Formula	Space group	Method	Result	experiment
titanium platinum bismuth antimonide (Ti₃Pt₄Bi₂Sb₂)	I-42m	r²SCAN shifted to the HSE06 gap	refractive index at 589 nm (E ⊥ c) 6.39; index of refraction for c-polarized light (589 nm) 5.74	-
C2H6O2N4	P21/c	r²SCAN+rVV10 shifted to the HSE06 gap	refractive index for 589 nm light polarised at an angle of 37° to the a-axis 1.53; refractive index n_b at 589 nm 1.74; principal index of refraction at λ = 589 nm with vibration direction 38° from c 1.85	-
CsAu₂PS₄	I222	r²SCAN+rVV10 shifted to the HSE06 gap	index of refraction for a-polarized light (589 nm) 2.53; refractive index n_b at 589 nm 2.36; index of refraction for c-polarized light (589 nm) 2.35	-
C₆H₇O₃F	P1	r²SCAN+rVV10 shifted to the HSE06 gap	principal index of refraction at λ = 589 nm with vibration direction 9° from c 1.58; refractive index for 589 nm light polarised at an angle of 23° to the a-axis 1.62; n(589 nm) at 34° from the b axis 1.64	-
zirconium nickel indium antimonide (Zr₂Ni₂InSb)	Pm	r²SCAN shifted to the HSE06 gap	refractive index for 589 nm light polarised at an angle of 13° to the a-axis 4.39; refractive index n_b at 589 nm 4.58; principal index of refraction at λ = 589 nm with vibration direction 32° from c 4.56	-
C11H8O3	P-1	r²SCAN+rVV10 shifted to the HSE06 gap	n(589 nm) at 15° from the b axis 1.55; refractive index for 589 nm light polarised at an angle of 12° to the a-axis 2.02; principal index of refraction at λ = 589 nm with vibration direction 6° from c 2.13	-
strontium ruthenium oxide (Sr₂Ru₃O₈)	C2/m	r²SCAN shifted to the HSE06 gap	refractive index along a* (λ = 589 nm) 2.24; principal index of refraction at λ = 589 nm with vibration direction 3° from c 2.99; n(589 nm) at 3° from the b axis 3.65	-
calcium gallium nitride (Ca₃GaN₃)	Cmce	r²SCAN shifted to the HSE06 gap	index of refraction for a-polarized light (589 nm) 2.43; refractive index n_b at 589 nm 2.42; index of refraction for c-polarized light (589 nm) 2.36	-
zinc indium titanium fluoride (ZnInTiF₆)	C2/c	r²SCAN+U shifted to the HSE06 gap	principal index of refraction at λ = 589 nm with vibration direction 12° from c 1.62; refractive index for 589 nm light polarised at an angle of 12° to the a-axis 1.63; refractive index n_b at 589 nm 1.64	-
Sr2ZnMnO2S2	P3m1	r²SCAN shifted to the HSE06 gap	refractive index at 589 nm (E ⊥ c) 2.18; index of refraction for c-polarized light (589 nm) 2.03	-
C₁₈H₁₆F₄N₂	P-1	r²SCAN+rVV10 shifted to the HSE06 gap	principal index of refraction at λ = 589 nm with vibration direction 46° from c 1.50; principal index of refraction at λ = 589 nm with vibration direction 48° from c 1.82; n(589 nm) at 36° from the b axis 2.03	-
Ba₅Co₅O₁₃Cl	C2/m	r²SCAN+U shifted to the HSE06 gap	refractive index for 589 nm light polarised at an angle of 6° to the a-axis 2.42; refractive index n_b at 589 nm 2.46; refractive index n for 589 nm light polarised almost normal to the a–b plane 2.60	-
cesium uranium vanadium oxide (Cs₄U₂V₂O₁₃)	Pmmn	r²SCAN shifted to the HSE06 gap with spin–orbit coupling	index of refraction for a-polarized light (589 nm) 1.92; refractive index n_b at 589 nm 1.87; index of refraction for c-polarized light (589 nm) 1.91	-
Sr₄SbAsBr₂	P2/m	r²SCAN+rVV10 shifted to the HSE06 gap	refractive index along a* (λ = 589 nm) 2.73; refractive index n_b at 589 nm 2.84; index of refraction for c-polarized light (589 nm) 3.02	-
rubidium thallium iodide (RbTlI₂)	R-3m	r²SCAN+rVV10 shifted to the HSE06 gap	refractive index at 589 nm (E ⊥ c) 2.08; index of refraction for c-polarized light (589 nm) 2.05	-
SrRuO3	Cm	r²SCAN shifted to the HSE06 gap	refractive index n_b at 589 nm 1.41; refractive index for 589 nm light polarised at an angle of 3° to the a-axis 2.22; refractive index n for 589 nm light polarised almost normal to the a–b plane 5.22	-
Hf2TiSe3Te3	P3m1	r2SCAN meta-GGA	index of refraction at 589 nm 2.957; index of refraction at 193 nm 1.852; optical extinction coefficient at a wavelength of 193 nm 1.788	-
strontium vanadium fluoride (SrVF₅)	P2₁/c	r²SCAN+U shifted to the HSE06 gap	refractive index n_b at 589 nm 1.53; refractive index n for 589 nm light polarised almost normal to the a–b plane 1.54; refractive index for 589 nm light polarised at an angle of 6° to the a-axis 1.55	-
FrAg(NO3)2	C2/m	r²SCAN shifted to the HSE06 gap	refractive index n_b at 589 nm 1.64; refractive index at 589 nm normal to the ab plane 1.66; index of refraction for a-polarized light (589 nm) 1.79	-
cesium potassium cadmium chloride (Cs₃K₃CdCl₈)	R-3m	r²SCAN+rVV10 shifted to the HSE06 gap	refractive index at 589 nm (E ⊥ c) 1.59; index of refraction for c-polarized light (589 nm) 1.60	-
rubidium holmium yttrium selenide (Rb₃Ho₂YSe₆)	C2/m	r²SCAN+rVV10 shifted to the HSE06 gap	refractive index at 589 nm normal to the ab plane 2.30; refractive index n_b at 589 nm 2.44; index of refraction for a-polarized light (589 nm) 2.44	-
lanthanum bismuth selenide (LaBiSe₃)	Pnma	r²SCAN shifted to the HSE06 gap with spin–orbit coupling	index of refraction for a-polarized light (589 nm) 4.17; refractive index n_b at 589 nm 4.26; index of refraction for c-polarized light (589 nm) 4.76	-
LiMnH₄P₄O₁₄	P-1	r²SCAN+U+rVV10 shifted to the HSE06 gap	n(589 nm) at 55° from the b axis 1.58; refractive index for 589 nm light polarised at an angle of 30° to the a-axis 1.66; principal index of refraction at λ = 589 nm with vibration direction 27° from c 1.67	-
C₇H₂BrCl₂N	P2₁/c	r²SCAN+rVV10 shifted to the HSE06 gap	refractive index for 589 nm light polarised at an angle of 9° to the a-axis 1.67; refractive index n_b at 589 nm 1.96; refractive index n for 589 nm light polarised almost normal to the a–b plane 2.19	-
Na₃Cu(CO₃)(PO₄)	P2₁/m	r²SCAN shifted to the HSE06 gap	refractive index for 589 nm light polarised at an angle of 20° to the a-axis 1.57; n(589 nm) at 5° from the b axis 1.63; principal index of refraction at λ = 589 nm with vibration direction 22° from c 1.65	-
lithium plutonium sulfide (Li₃PuS₃)	R-3	r²SCAN shifted to the HSE06 gap	refractive index at 589 nm (E ⊥ c) 2.24; index of refraction for c-polarized light (589 nm) 2.18	-
NaFePO₄	Pnma	r²SCAN+U shifted to the HSE06 gap	index of refraction for a-polarized light (589 nm) 1.71; refractive index n_b at 589 nm 1.71; index of refraction for c-polarized light (589 nm) 1.72	refractive index 1.695 (maricite, at 589 nm)
Rb4BiH	Cmcm	r²SCAN+rVV10 shifted to the HSE06 gap	index of refraction for a-polarized light (589 nm) 2.41; refractive index n_b at 589 nm 2.54; index of refraction for c-polarized light (589 nm) 2.29	-
PuOCl	R-3m	r²SCAN+rVV10 shifted to the HSE06 gap	refractive index at 589 nm (E ⊥ c) 2.20; index of refraction for c-polarized light (589 nm) 1.97	-
barium tin sulfide (Ba₆Sn₇S₂₀)	C2/c	r²SCAN+rVV10 shifted to the HSE06 gap	refractive index n_b at 589 nm 2.46; principal index of refraction at λ = 589 nm with vibration direction 45° from c 2.52; refractive index for 589 nm light polarised at an angle of 44° to the a-axis 2.53	-
C₂₀H₁₉ClN₂O	P1	r²SCAN+rVV10 shifted to the HSE06 gap	n(589 nm) at 46° from the b axis 1.70; principal index of refraction at λ = 589 nm with vibration direction 31° from c 1.92; refractive index for 589 nm light polarised at an angle of 39° to the a-axis 2.02	-
magnesium cadmium selenide (MgCdSe₂)	Pmn2₁	r²SCAN+rVV10 shifted to the HSE06 gap	index of refraction for a-polarized light (589 nm) 2.59; refractive index n_b at 589 nm 2.91; index of refraction for c-polarized light (589 nm) 2.63	-